DFT results

| crystal | symmetry | theory | result |
|---|---|---|---|
| NiAlSi2 | P3m1 | a learned potential, quasi-harmonic to first order, on a structure that the potential relaxed and DFT didn't | average linear thermal expansion coefficient at 300 K (machine-learning potential) 7.6 ppm/°C; MLIP-predicted mean CLTE, 300 K to 1000 K 8.6 ppm/°C; Grüneisen γ (300 K, ML potential) 1.23; αV KT (300 K, ML potential) 2.81 MPa/K; axial thermal expansivity along a at T = 300 K using a machine-learned force field 7.6 ppm/°C; MLIP-predicted axial thermal expansion coefficient αb at 300 K 7.6 ppm/°C |
| intermetallic Mg₂Pd₅CdPb₂ | R3m, no. 160 | a learned potential, quasi-harmonic to first order, on a structure that the potential relaxed and DFT didn't | average linear thermal expansion coefficient at 300 K (machine-learning potential) 17.7 ppm/°C; MLIP-predicted mean CLTE, 300 K to 1000 K 18.0 ppm/°C; Grüneisen γ (300 K, ML potential) 2.65; αV KT (300 K, ML potential) 6.22 MPa/K; axial thermal expansivity along a at T = 300 K using a machine-learned force field 17.7 ppm/°C; MLIP-predicted axial thermal expansion coefficient αb at 300 K 17.7 ppm/°C |
| Cr2UO6 | P-31m | PET-OMat, quasi-harmonic to first order (on a structure that the potential relaxed and DFT didn't) | average linear thermal expansion coefficient at 300 K (machine-learning potential) 4.9 ppm/°C; MLIP-predicted mean CLTE, 300 K to 1000 K 6.4 ppm/°C; axial thermal expansivity along a at T = 300 K using a machine-learned force field 5.0 ppm/°C; MLIP-predicted axial thermal expansion coefficient αb at 300 K 5.0 ppm/°C; MLIP-predicted c-axis CTE at 300 K 4.8 ppm/°C |
| intermetallic ZrIrSn | F4̄3m, no. 216 | PET-OMAD, quasi-harmonic to first order (on a structure that the potential relaxed and DFT didn't) | average linear thermal expansion coefficient at 300 K (machine-learning potential) 8.0 ppm/°C; MLIP-predicted mean CLTE, 300 K to 1000 K 8.2 ppm/°C; Grüneisen γ (300 K, ML potential) 1.76; axial thermal expansivity along a at T = 300 K using a machine-learned force field 8.0 ppm/°C; MLIP-predicted axial thermal expansion coefficient αb at 300 K 8.0 ppm/°C; MLIP-predicted c-axis CTE at 300 K 8.0 ppm/°C |